F12KSc3Tl2 (R-3m) | r²SCAN | nearest-neighbour bond length d(Sc–F) 1.97 Å | nearest-neighbour bond length d(Tl–F) 2.55 Å | nearest-neighbour bond length d(K–F) 2.79 Å
Ba6PTe2Br3 (C2/m) | r2SCAN+rVV10 | nearest-neighbour bond length d(Ba–P) 3.17 Å | nearest-neighbour bond length d(Ba–Br) 3.35 Å | nearest-neighbour bond length d(Ba–Te) 3.40 Å
CuNiSe4 (P21/c) | r²SCAN | Se–Se nearest-neighbor distance 2.36 Å | nearest-neighbour bond length d(Ni–Se) 2.51 Å | nearest-neighbour bond length d(Cu–Se) 2.55 Å
Tl3Bi2Cl6F3 (P321) | r2SCAN+rVV10 | nearest-neighbour bond length d(Bi–F) 2.35 Å | nearest-neighbour bond length d(Bi–Cl) 2.62 Å | nearest-neighbour bond length d(Tl–F) 2.97 Å | nearest-neighbour bond length d(Tl–Cl) 3.24 Å
LaYPd (P21/c) | r²SCAN | nearest-neighbour bond length d(Y–Pd) 2.81 Å | nearest-neighbour bond length d(La–Pd) 3.01 Å
Nb4P2S21 (C2) | r2SCAN+rVV10 | nearest-neighbour bond length d(P–S) 2.01 Å | S–S nearest-neighbor distance 2.02 Å | nearest-neighbour bond length d(Nb–S) 2.47 Å
KSb2Se6Tl3 (C2/m) | r2SCAN+rVV10 | nearest-neighbour bond length d(Sb–Se) 2.63 Å | nearest-neighbour bond length d(Tl–Se) 2.76 Å | nearest-neighbour bond length d(K–Se) 3.26 Å
AlLaRh (Pnma) | r²SCAN | nearest-neighbour bond length d(Rh–Al) 2.50 Å | nearest-neighbour bond length d(La–Rh) 2.93 Å
Ca2GaNSn (P21/m) | r²SCAN | nearest-neighbour bond length d(Ga–N) 1.87 Å | nearest-neighbour bond length d(Ca–N) 2.31 Å | nearest-neighbour bond length d(Ga–Sn) 2.57 Å
CsNpTe2 (P63/mmc) | r2SCAN+rVV10 | nearest-neighbour bond length d(Np–Te) 3.18 Å | nearest-neighbour bond length d(Cs–Te) 3.79 Å
Cu15Nb2S20Ta3 (P-42m) | r²SCAN | nearest-neighbour bond length d(Nb–S) 2.31 Å | nearest-neighbour bond length d(Ta–S) 2.31 Å | nearest-neighbour bond length d(Cu–S) 2.35 Å
GaGeZr (Cmcm) | r²SCAN | Ga–Ga nearest-neighbor distance 2.71 Å | Ge–Ge nearest-neighbor distance 2.74 Å | nearest-neighbour bond length d(Zr–Ge) 2.74 Å